{"formula": "V5Ni", "sg": "Cmmm", "case": "under 3 GPa", "xc": "r²SCAN", "density of states within about 0.2 eV of the Fermi level [states/eV per atom]": 1.155}
{"formula": "Cu2InAlSe4", "sg": "I-4", "xc": "r²SCAN", "electron mass (in the ab plane) [m_e]": 0.11, "electron mass (along c) [m_e]": 0.13}
{"formula": "a-Se-As (18 at.% As, balance Se)", "xc": "r²SCAN+rVV10", "remark": "a learned potential made the glass", "harmonic heat capacity (500 K) [J/(g K)]": 0.313, "harmonic heat capacity (600 K) [J/(g K)]": 0.315}
{"formula": "Cu2CdSiSSe3", "sg": "Cm", "case": "uniaxial strain ∥ [100]: +1.6%", "xc": "HSE", "lowest optical phonon at the zone centre (negative if imaginary) [cm⁻¹]": 50.99}
{"formula": "BaAl4Se7", "sg": "Pc", "xc": "HSE", "computed least direct gap [eV]": 3.33, "computed band gap with spin-orbit coupling [eV]": 3.32}
{"formula": "Ti2Ru", "sg": "I4/mmm", "xc": "r²SCAN", "volume [Å³ per atom]": 15.2}
{"formula": "Hf2ZrS6", "sg": "C2/m", "case": "at 300 K", "xc": "r²SCAN+rVV10", "lattice thermal conductivity [W/(m K)]": 9.0, "isotopically pure lattice thermal conductivity [W/(m K)]": 9.0, "lattice thermal conductivity in 100 nm grains [W/(m K)]": 4.2, "lattice thermal diffusivity [mm²/s]": 5.5, "isochoric heat capacity [MJ/(m³ K)]": 1.62, "heat capacity weighted anharmonic linewidth percent of frequency": 3.6}
{"formula": "K2TeO3", "sg": "P-3", "xc": "r²SCAN with spin–orbit coupling", "valence spin splitting [meV]": 0.00, "valence spin splitting coefficient α [eV Å]": 0.00, "conduction spin splitting [meV]": 0.00, "conduction spin splitting coefficient α [eV Å]": 0.00}